orthorhombic indium vanadate, +1.6% uniaxial strain along [100], other dimensions held by r2SCAN → mean distance to the nearest neighbour 1.780 Å, shortest distance from V to its first shell of neighbours 1.659 Å, longest distance from V to its first shell of neighbours 1.782 Å
orthorhombic intermetallic Ru5AuGa6 in Immm, (001) slab, 19.1 Å film by r2SCAN → mean distance to the nearest neighbour 2.563 Å, distance between the film's outermost nuclei 17.39 Å, shortest distance between two atoms 2.497 Å
orthorhombic intermetallic VCu5 in Cmmm, on the lattice of VNi5 by r2SCAN → mean distance to the nearest neighbour 2.447 Å, mean distance from the Cu site to its 12 nearest neighbours 2.474 Å
orthorhombic Si3C in Imm2, -4.5% biaxial strain in the (001) plane, other dimensions held by r2SCAN → mean distance to the nearest neighbour 1.935 Å, shortest distance from Si to its first shell of neighbours 1.940 Å, longest distance from Si to its first shell of neighbours 2.252 Å
monoclinic intermetallic Co4Cu5Ni in P2/m, +1.6% uniaxial strain along [100], other dimensions held by r2SCAN → mean distance to the nearest neighbour 2.440 Å, shortest distance from Cu to its first shell of neighbours 2.442 Å, longest distance from Cu to its first shell of neighbours 2.590 Å
orthorhombic intermetallic ZrAl in Cmcm, on the lattice of ZrSi by r2SCAN → mean distance to the nearest neighbour 2.594 Å, mean distance from the Al site to its 9 nearest neighbours 2.718 Å
Ir3Co4 in I4/mmm, (101) surface, 7.9 Å film by r2SCAN → mean distance to the nearest neighbour 2.421 Å, distance between the film's outermost nuclei 7.266 Å, shortest distance between two atoms 2.278 Å
orthorhombic PuSb2 (plutonium diantimonide) in Cmce, (110) slab, 8.6 Å film by PBEsol → mean distance to the nearest neighbour 2.979 Å, distance between the film's outermost nuclei 6.472 Å, shortest distance between two atoms 2.886 Å
C40 TaGe2 in P6422, (0001) surface, 9.0 Å film by r2SCAN → mean distance to the nearest neighbour 2.565 Å, distance between the film's outermost nuclei 7.496 Å, shortest distance between two atoms 2.533 Å
tetragonal intermetallic Ni2CuGa in P4/mmm, +6.75% shear strain between [110] and [001] by r2SCAN → mean distance to the nearest neighbour 2.429 Å, shortest distance from Ga to its first shell of neighbours 2.429 Å, longest distance from Ga to its first shell of neighbours 2.595 Å
ZrTe2, sheet by r2SCAN → mean distance to the nearest neighbour 2.915 Å, height between the outermost atoms 3.526 Å, lattice constant a 4.021 Å, mean distance from the Te site to its 3 nearest neighbours 2.915 Å
orthorhombic intermetallic Ru6Pt6CuNi3 in Fmm2, on the lattice of Ru6Co6CuNi3 by r2SCAN → mean distance to the nearest neighbour 2.523 Å, mean distance from the Pt site to its 12 nearest neighbours 2.576 Å
GeO2 (germanium dioxide), (001) slab, about 10 Å thick, with Se for the outermost O by PBEsol → mean distance to the nearest neighbour 1.953 Å, height between the outermost atoms 12.67 Å, distance from a replaced site to the nearest atom of the rest of the film 2.506 Å
trigonal Al2B4As3Sb3 in P3m1, on the lattice of Ga2B4As3Sb3 by r2SCAN → mean distance to the nearest neighbour 2.228 Å, mean distance from the Al site to its 4 nearest neighbours 2.412 Å
CdZn3S3Se in R3m, +1.5% shear strain between [0001] and [11-20] by HSE06 → mean distance to the nearest neighbour 2.388 Å, shortest distance from Se to its first shell of neighbours 2.443 Å, longest distance from Se to its first shell of neighbours 2.469 Å
tetragonal ScSiGeTaO8 in I-4m2, +2.4% biaxial strain in the (001) plane, other dimensions held by r2SCAN → mean distance to the nearest neighbour 1.771 Å, shortest distance from Ge to its first shell of neighbours 1.754 Å, longest distance from Ge to its first shell of neighbours 1.754 Å